First-principles data

TlYMgCl6 in P-31c was studied in r2SCAN+rVV10, where its formation energy equals -2.21 eV/atom.